compound & symmetry & system & theory & remark & result \\
\hline
alpha-BiTaO$_{4}$ & - & substitutional Ti impurity at the Ta site ($\mathrm{Ti_{Ta}}$) & hybrid DFT (HSE06) & - & transition level ε(+2/+1) measured from the VBM 1.09 eV; transition level ε(+2/+1) measured down from the CBM 3.36 eV; transition level ε(+1/−1) measured from the VBM 1.10 eV; transition level ε(+1/−1) measured down from the CBM 3.36 eV \\
half-Heusler TiPtGe & F-43m & +0.75% uniaxial strain along [110] & hybrid DFT (HSE06) & - & calculated band gap E$_{g}$ 1.61 eV \\
Ca3 F1 N3 Si1 & C2/c & - & DFT (r2SCAN) & - & B/G 1.56; compressional wave velocity 7.52 km s⁻¹; v$_{t}$ 4.42 km s⁻¹; Debye sound velocity v$_{D}$ 4.90 km s⁻¹; Debye temperature 609 K; κ$_{L}$,min 1.6 W/(m·K) \\
Hf3 Sn2 Ta1 & P$\bar{3}$m1 & - & DFT (r2SCAN) & - & formation enthalpy -0.25 eV atom⁻¹ \\
C4H6DyFO6 & C2/m & - & r²SCAN+rVV10 shifted to the HSE06 gap & - & index of refraction at 589 nm for light polarized 54° from the c-axis 1.52; index of refraction at 24° to the a-axis for a wavelength of 589 nm 1.68; refractive index along the b axis at 589 nm 1.68 \\
B4 Co3 Ru3 Y2 & P2/m & - & DFT (r2SCAN) & - & density of states at the Fermi energy 0.45 per eV per atom \\
Sr3CaAl8 & R3m & - & DFT (r2SCAN) & - & real part of the dielectric function at 633 nm -7.1; ε″(633 nm) 15 \\
As1 Mg1 P1 Sn1 & I2$_{1}$2$_{1}$2$_{1}$ & at 600 K & r²SCAN+rVV10 & - & cubic-to-harmonic force ratio in percent at classical thermal displacements 26; 100 × τ$_{4ph}$⁻¹/τ$_{total}$⁻¹ for heat-carrying modes 17; percentage contribution of tunneling to thermal conductivity 2 \\
Li13W15N28 & C2/m & - & DFT (r2SCAN) & - & bulk modulus B 201 GPa \\
N3 Sr2 Ta1 & Cmc2$_{1}$ & N interstitial ($\mathrm{N_{i}}$) & r²SCAN with HSE06 band edges & - & E$_{ZPL}$ (hole capture, initial charge -1) 2.00 eV; lattice reorganization energy λ (h⁺ capture, initial q = -1) 0.75 eV; ⟨ħω⟩ (h⁺ capture, initial q = -1) 76 meV; lower bound on the HR factor for hole capture at charge -1 9.8; crossing-point barrier for nonradiative multiphonon hole capture by the center in charge state -1 0.52 eV; emission maximum assuming radiative hole capture by a center of charge -1 1.25 eV \\
C2 Cr3 Ge1 & P6$_{3}$/mmc & - & DFT (r2SCAN) & - & formation enthalpy -0.02 eV atom⁻¹ \\
B1 C4 Cu1 N4 & P$\bar{4}$3m & - & DFT (r2SCAN) & signs depend on the cell's orientation & r41 (electronic contribution) 8.33 pm/V \\
Co1 H6 K1 Rb2 & Fm$\bar{3}$m & - & DFT (r2SCAN) & - & m$_{e}$* (DOS) 1.9 mₑ; N$_{C}$ (300 K) 6.6e+19 per cm³; energy difference between the first and second conduction bands 1.12 eV; energy offset between the first and second valence bands 0.00 eV \\
NbTiVSi6 & Fmm2 & - & PET-OMAD-S (machine-learned potential) & without LO-TO splitting & highest optical phonon frequency at Γ 350 cm^-1 \\
S3 Se1 Zr2 & P$\bar{3}$m1 & - & rVV10 & without LO-TO splitting & highest optical phonon frequency at Γ 309 cm^-1 \\
Cu1 Ga1 Te2 & R3m & - & r²SCAN+rVV10 & - & real part of the dielectric function at 633 nm 8.5; ε″(633 nm) 4.5 \\
Au2 H8 Sn1 & P$\bar{1}$ & +1.6% uniaxial strain along [100] & r²SCAN-L & - & calculated band gap E$_{g}$ 0.00 eV \\
CrTiSe4 & P2/m & - & r²SCAN+rVV10 & - & chromium 3d density of states at the Fermi energy per eV per chromium atom 0.44; titanium 3d density of states at the Fermi energy per eV per titanium atom 0.20; selenium 4p density of states at the Fermi energy per eV per selenium atom 0.38 \\
Hg1 Se2 Sn1 & - & two-dimensional crystal, two layers, parallel, Se over a hollow & r²SCAN+D3(BJ) & - & bilayer binding energy 0.284 J m-2 \\
Ba1 Lu2 S4 & Pnma & - & DFT (r2SCAN) & - & electron effective mass m$_{e}$* along the b direction 0.27 mₑ; conduction-band effective mass along c 0.61 mₑ; electron effective mass along a 0.99 mₑ \\
La2Cu4AsP3 & P-4m2 & - & DFT (r2SCAN) & metallic, and in good metals electrons carry most of the heat & B/G 2.45; compressional wave velocity 4.96 km s⁻¹; v$_{t}$ 2.55 km s⁻¹; Debye sound velocity v$_{D}$ 2.86 km s⁻¹; Debye temperature 330 K; κ$_{L}$,min 0.84 W/(m·K) \\
Al1 Fe1 In2 O6 & R3 & - & hybrid DFT (HSE06) & - & calculated minimum vertical gap between the valence and conduction bands 3.85 eV \\
LaRhO3 & Cmcm & - & r²SCAN shifted to the HSE06 gap & - & long-wavelength limit of the optical refractive index n$_{∞}$ 2.52; high-frequency relative permittivity 6.33; index of refraction n for 589 nm light 2.66; long-wavelength birefringence 0.194; optical birefringence at 589 nm 0.239; direct absorption edge (α = 1 μm⁻¹) 2.70 eV \\
Al5 Ir1 & I4/mcm & - & SevenNet-l3i5 (machine-learned potential) & - & formation enthalpy -0.53 eV atom⁻¹ \\